First-principles data

Task: estimate the Boltzmann equation in PET-OMat, on a structure that the potential relaxed and DFT didn't result for Mg3NiO4 (P4/mmm) (temperature: 300, grain: 20).
Answer: ratio of coherences' conductivity κ_C to total lattice thermal conductivity at 300 K (Boltzmann equation, machine-learned force field) 2.04 %, relative contribution of four-phonon processes to the scattering of heat-carrying modes at 300 K, from the Boltzmann transport equation with a machine-learned potential 6.2 %, mean free path above which phonons carry half of the heat at 300 K (Boltzmann transport, machine-learned potential) 56.3 nm, a-axis lattice thermal conductivity at 300 K (BTE, machine-learned potential) 26.27 W/m-K, BTE-calculated LTC along the b axis at 300 K using a machine-learning force field (MLFF) 26.27 W/m-K and κ_L,c(300 K) from MLIP + phonon BTE 21.07 W/m-K

Task: estimate the Boltzmann equation in PET-MAD, on a structure that the potential relaxed and DFT didn't result for Pt2TiO6 (platinum titanium oxide) (P42/mnm) (temperature: 300, grain: 50).
Answer: ratio of coherences' conductivity κ_C to total lattice thermal conductivity at 300 K (Boltzmann equation, machine-learned force field) 1.10 %, relative contribution of four-phonon processes to the scattering of heat-carrying modes at 300 K, from the Boltzmann transport equation with a machine-learned potential 3.9 %, mean free path above which phonons carry half of the heat at 300 K (Boltzmann transport, machine-learned potential) 86.2 nm, a-axis lattice thermal conductivity at 300 K (BTE, machine-learned potential) 27.18 W/m-K, BTE-calculated LTC along the b axis at 300 K using a machine-learning force field (MLFF) 27.18 W/m-K and κ_L,c(300 K) from MLIP + phonon BTE 34.06 W/m-K